According to PBEsol+DMFT, V$_{2}$NbTiN$_{4}$ (No. 123) (biaxially strained by -2% in the (110) plane) has a largest lasting moment of a d shell in the paramagnet of 1.307 μB, a largest instantaneous moment of a d shell of 2.105 μB and a mass enhancement of the quasiparticles of 2.849.
At the DFT-r2SCAN level, the (131) surface of Mn2B3 (Cmcm) (ending in B over B and MnB) shows a surface energy of 1.9 J/m2.
According to r2SCAN+rVV10, NiZnTe (No. 160) has a states at Fermi level with spin-orbit coupling of 0.53 per eV per atom.
At the r2SCAN+rVV10 with HSE06 band edges level, MoO$_{2}$(100) [P4$_{2}$/mnm] deposited on AlInN$_{2}$(010) [Pmc2$_{1}$] [wurtzite (10-10)] (remark: this method failed a lab check: a barrier's change between two metals on one substrate) shows an electron barrier of 0.92 eV and a hole barrier of 1.59 eV.
According to r2SCAN+rVV10 and r2SCAN, GaCd$_{2}$AgSe$_{4}$ (No. 121) has an elastic constant (C11) of 71.4 GPa, an elastic constant (C12) of 51.5 GPa, an elastic constant (C13) of 51.1 GPa, an elastic constant (C33) of 65.5 GPa, an elastic constant (C44) of 22.0 GPa and an elastic constant (C66) of 23.4 GPa.
According to r2SCAN+rVV10, Mo$_{2}$V$_{2}$O$_{11}$ (No. 166) has a formation energy of -2.2 eV/atom.
According to DFT-HSE06, Au$_\text{i}$ in amorphous HfO$_{2}$ (remark: this method missed its lab check; a learned potential made the glass) has a standard deviation over sites of the vertical level above valence band (charge 0 to -1) of 0.40 eV and a standard deviation over sites of the vertical level above valence band (charge -1 to 0) of 0.53 eV.
At the BLYP level, Pb$_{2}$BaS$_{3}$ (No. 71) (remark: doubtful) shows a mean electron effective mass of 0.29 m_e.
According to r2SCAN+U ΔSCF, scaled to measurement, LuGG garnet has an estimated energy of Ce³⁺'s lowest 4f-5d absorption of 3.07 eV.
At the GW (G0W0@r2SCAN) level, ZrCuBiS$_{4}$ (No. 74) shows a quasiparticle weight at valence top of 0.72 and a quasiparticle weight at conduction bottom of 0.74.
According to DFT-HSE06, thallium calcium bromide (No. 62) has a calculated least direct gap of 4.89 eV.
According to DFT-r2SCAN, Ru$_{3}$ScB$_{4}$ (No. 63) has a shear modulus of 166 GPa, a Young's modulus of 414 GPa, a Poisson ratio of 0.25, a density of 7.76 g/cm³, a hydrostatic bulk modulus of 274 GPa and a universal anisotropy index of 0.13.
At the DFT-r2SCAN level, KCeNiS3 (Cmcm) shows a site moments (Ce) of -0.26 μB and a site moments (Ni) of 0.96 μB.
At the r2SCAN+rVV10 with HSE06 band edges level, a SnS$_{2}$/GeBi$_{2}$Te$_{4}$ van der Waals heterostructure shows an electron barrier from the lower sheet into the upper of -0.0383 eV.
At the DFT-r2SCAN level, ordered In$_{0.5}$Ga$_{0.5}$N (No. 26) shows an electrons per atom (filled shells, Ga 4p) of 1.0, a band centre from the valence band top (filled shells, Ga 4p) of -3.46 eV, an electrons per atom (filled shells, N 2p) of 4.2 and a band centre from the valence band top (filled shells, N 2p) of -2.60 eV.
At the r2SCAN with HSE06 band edges level, Li on Zn's site in K3Zn2F7 (I4/mmm) (remark: further charges may be stable) shows an emission width at 300 K (electron capture at charge 0) of 0.80 eV.